First-principles data

CdZnSe2 [Pnma], (015) surface, ending in Zn over Se, from the bulk band edges
functional: DFT-HSE06
surface ionization potential: 5.7 eV

Sr2PdZn2P3 [P63/mmc]
functional: DFT-r2SCAN
number of electrons in occupied 4d states per Pd atom: 9.4
EF-referenced center of mass of the occupied Pd 4d partial DOS: -3.08 eV
number of electrons in occupied 3d states per Zn atom: 10
EF-referenced center of mass of the occupied Zn 3d partial DOS: -7.06 eV
number of electrons in occupied 3p states per P atom: 4.6
EF-referenced center of mass of the occupied P 3p partial DOS: -2.54 eV

BaF2(110)/monolayer MoTe2 stack
functional: r2SCAN+rVV10
remark: this method missed its lab check
total (electronic + ionic) out-of-plane dielectric constant of the film: 7.39

ordered MgTe0.75S0.25 [Pmn21], N at the S position (NS)
functional: r2SCAN+rVV10 with HSE06 band edges
remark: further charges may be stable
zero-phonon line for electron capture in charge state 0: 2.57 eV
Franck–Condon relaxation energy on electron trapping by the 0 charge state: 0.86 eV
⟨ħω⟩ (e⁻ capture, initial q = 0): 19 meV
lower limit on the Huang–Rhys factor for electron capture by a center of charge 0: 44.6
classical barrier height Eb for radiationless electron capture at defect charge 0: 0.85 eV
free-to-bound emission peak (radiative electron capture, initial q = 0): 1.71 eV

CuCdAlTe3 [Cm]
functional: derived from AMSET without the carriers' screening of phonons (r2SCAN's bands fitted to HSE06's, with spin-orbit coupling), and from the phonons' Boltzmann equation (r2SCAN+rVV10)
maximum p-type thermoelectric figure of merit at 600 K (κL scaled from 300 K): 0.25

LaFAt2 [R3m], isolated sheet, 4 layers
functional: HSE12s
remark: doubtful: the result may have an error that comes from the set-up or the analysis
surface ionization potential: 6.4 eV

Nb8Co4SnSb3 [Cm], -1.2% biaxial strain in the (100) plane
functional: DFT-PBEsol
density of states N(E) averaged over approximately EF ± 0.4 eV: 0.924 states/eV per atom
energy difference ΔE with respect to the unstrained lattice: 4.594 meV/atom
mean in-plane normal stress in the tension-positive convention: -2.860 GPa

F [R-3m], at 2 GPa
functional: vdW-DF-cx
lowest Γ-point phonon frequency excluding acoustic modes (imaginary reported as negative): 88.35 cm^-1

TiAs2O6H2 [P-3], on the lattice of TiAs2O6F2
functional: G0W0+BSE
binding energy of the lowest zero-momentum exciton: 1.465 eV
spectral position of the lowest-energy bright exciton: 4.188 eV
589 nm refractive index with excitonic contributions included: 1.977

HoCo4Ni [P-6m2]
functional: DFT-r2SCAN
bulk modulus: 156 GPa

ZrTi2Rh2In3 [Amm2]
functional: DFT-r2SCAN
absorptive part of the interband relative permittivity at 3 eV: 16
absorptive part of the interband relative permittivity at 5 eV: 11

Cr3S4-type FeTi2S4 [C2/m]
functional: DFT-r2SCAN
number of electrons in occupied 3d states per Fe atom: 6.5
EF-referenced center of mass of the occupied Fe 3d partial DOS: -2.99 eV
number of electrons in occupied 3d states per Ti atom: 2.8
EF-referenced center of mass of the occupied Ti 3d partial DOS: -3.24 eV
number of electrons in occupied 3p states per S atom: 4.7
EF-referenced center of mass of the occupied S 3p partial DOS: -4.32 eV

Sc2NiPtGa4 [Amm2]
functional: DFT-r2SCAN
R at λ = 450 nm: 49 %
R at λ = 550 nm: 51 %
R at λ = 633 nm: 54 %
R at λ = 650 nm: 54 %

Ag4Zn3Al2 [P-1]
functional: DFT-r2SCAN
V/N: 16 Å^3/atom

AuGaTe2 [I-42d]
functional: DFT-r2SCAN
V/N: 30 Å^3/atom

ordered Cd0.4Hg0.6S0.2Te0.8 [Cm], -2.4% uniaxial strain along [010]
functional: Stillinger-Weber (force field)
lowest Γ-point phonon frequency excluding acoustic modes (imaginary reported as negative): 37.28 cm^-1